pyrochlore Gd2Sn2O7
functional: DFT-r2SCAN
min. optical phonon freq. (Γ point): 62 cm⁻¹